Calculated properties

β-USi₂ (P6/mmm) | r²SCAN | density of states at the Fermi energy including spin-orbit interaction 0.69 per eV per atom
Ca2Rh5InSi2 (P4/mbm) | r²SCAN | formation energy from the elements -0.84 eV/atom
HfVSi₂O₇ (C2), T = 600 K | r²SCAN+U | lattice thermal conductivity 3.6 W/(m K) | isotopically pure lattice thermal conductivity 3.6 W/(m K) | κ_lat (grain size 100 nm) 2.7 W/(m K) | thermal diffusivity of the lattice 1.2 mm²/s | isochoric heat capacity per unit volume 3.12 MJ/(m³ K) | heat-capacity-weighted mean anharmonic linewidth relative to frequency (%) 4.3
PbUV₂O₉ (P2₁/c) | r²SCAN | uranium 5f occupation number per atom 2.6 | DOS-weighted average of E − E_VBM over occupied U 5f states -1.82 eV | vanadium 3d occupation number per atom 2.9 | DOS-weighted average of E − E_VBM over occupied V 3d states -3.21 eV | oxygen 2p occupation number per atom 4.7 | DOS-weighted average of E − E_VBM over occupied O 2p states -2.28 eV
ScHfZnIn (P4mm) | r²SCAN | Sc 3d partial density of states at the Fermi level per eV per Sc atom 0.73 | Hf 5d partial density of states at the Fermi level per eV per Hf atom 0.77 | Zn 3d partial density of states at the Fermi level per eV per Zn atom 0.009 | In 5s partial density of states at the Fermi level per eV per In atom 0.008 | In 5p partial density of states at the Fermi level per eV per In atom 0.10
LuOBr, sheet, two layers, parallel, Br over Lu | HSE06+D3 | calculated direct band gap 5.226 eV | binding energy per unit area between the two layers 0.181 J m-2
HgCd3Te4 (I-42m) | r²SCAN+rVV10 | energy separation ΔE to the next valence band 0.00 eV
Y4GaAsSe2 (P2/m) | r²SCAN | ⟨V_Bader⟩(Y) 16.3 Å^3 | ⟨V_Bader⟩(Ga) 34.0 Å^3 | ⟨V_Bader⟩(As) 33.5 Å^3 | ⟨V_Bader⟩(Se) 32.9 Å^3
Ni₂Cu₃Ga (Cmcm) | r²SCAN | calculated Eg 0.00 eV
La₄AsP₂Te (P2/m) | r²SCAN+rVV10 | shear modulus of elasticity 42.6 GPa | Young's modulus of elasticity 107 GPa | Poisson's ratio σ 0.25 | ρ 5.77 g/cm^3 | bulk modulus (K) 72.8 GPa | universal anisotropy index (5G_V/GR + KV/KR − 6) 1.1
Cd₂AsCl₂ (P2₁/c) | r²SCAN+rVV10 | me* (6° from [10−1]) 0.33 m0 | electron effective mass along b 0.54 m0 | me* (3° from [101]) 0.67 m0
K₄La₃NpS₈ (R-3m) | r²SCAN+rVV10 | formation energy from the elements -2.14 eV/atom